Simulation summary

Task: estimate the DFT-r2SCAN result for the (10-11) surface of Y10IrAl3 (space group P63/mmc) (ending in Y over 2 Al).
Answer: work function 3.17 eV

Q: What does r²SCAN+U give for ErNiNpO6 (space group P-31c)?
A: The formation energy is -2.78 eV/atom.

Task: estimate the DFT-r2SCAN result for Ca2MgAu3Al4 (space group P-4m2) (remark: metallic, and in good metals electrons carry most of the heat).
Answer: bulk over shear modulus 3.23, longitudinal sound speed 4.09 km/s, transverse sound speed 1.92 km/s, mean sound speed 2.16 km/s, Debye temperature 235 K and minimum lattice thermal conductivity 0.59 W/(m K)

Task: estimate the r²SCAN+rVV10 with HSE06 band edges result for a PbSe (110)/MgPSe$_{3}$ (0001) junction.
Answer: valence offset (film less substrate) 1.99 eV